First-principles data

At the r2SCANh level, FrCuF3 (C2/c) shows a r2SCANh band gap of 3.51 eV and an offset of the lowest direct bandgap above the fundamental bandgap with the r2SCANh hybrid functional of 0.00 eV.